Compound	Space group	System	Method	Remark	Result
Mo₃Ta	No. 225	-	DFT-r2SCAN	-	bulk modulus 258 GPa
Mo₃Nb₂Ta₂	No. 166	-	DFT-r2SCAN	-	electrons per atom (filled shells, Ta 5d) 4.0; band centre from the Fermi level (filled shells, Ta 5d) -1.92 eV; electrons per atom (filled shells, Nb 4d) 4.3; band centre from the Fermi level (filled shells, Nb 4d) -1.95 eV; electrons per atom (filled shells, Mo 4d) 5.2; band centre from the Fermi level (filled shells, Mo 4d) -2.13 eV
Pd₃PtGe₂Si₂	No. 38	in the unit cell of PtNi₃Ge₂Si₂	DFT-r2SCAN	-	electron-phonon coupling constant λ 0.202; electrons' mean free path at 300 K 20.70 nm
GaAgRuLa₂	No. 11	-	DFT-r2SCAN	-	colour CIELAB (L*) 80; colour CIELAB (a*) 1; colour CIELAB (b*) 2; colour CIELAB (C*) 3
AlTb₃	No. 221	-	DFT-r2SCAN	4f moments left out	log moment slope with log volume 4.83; hydrostatic bulk modulus 51.3 GPa
MgNaAs	No. 129	-	DFT-r2SCAN	-	relative energy of the half-Heusler form 84 meV per atom
NbCu₂KSe₄	No. 40	substitutional Ba impurity at the K site	r²SCAN+rVV10 with HSE06 band edges	further charges may be stable	unpaired electrons (charge +1) 0.00; unpaired electrons (charge 0) 1
ZrTi4N	C2/c	-	DFT-r2SCAN	-	field gradient Vzz (Zr) 5.14 ×10²¹ V/m²; field gradient's asymmetry (Zr) 0.24; quadrupole coupling size (Zr) 21.9 MHz; highest NQR line (Zr) 6.49 MHz; field gradient Vzz (N) -0.34 ×10²¹ V/m²; field gradient's asymmetry (N) 0.49
ZnTlKSiTe₄	No. 23	(130) slab	DFT-r2SCAN	-	surface energy 0.27 J/m²
Ni₂O₅P	No. 62	(001) slab	DFT-r2SCAN	-	surface energy 0.90 J/m²
NbTaLu₂Se₈	No. 5	-	PET-OMAD-S (machine-learned potential)	-	lowest optical phonon at the zone centre (negative if imaginary) 47.24 cm⁻¹
germanium(IV) selenide	No. 43	substitutional Sb impurity at the Ge site	r²SCAN+rVV10, against HSE06's band edges	-	defect's donor level, below the conduction-band bottom 1.56 eV; defect's acceptor level, above the valence-band top 1.35 eV; defect's deepest level, from the nearer band edge 1.13 eV